crystal  space group  method  remark  formation energy [eV per atom]
Hf2Zr3Se4Te6  Cm  PET-OMat-S (machine-learned potential)  doubtful: it includes the strain energy of another functional's geometry  -1.05
Ta2NbSi2 (tantalum niobium silicide)  P4/mbm  r²SCAN  -  -0.62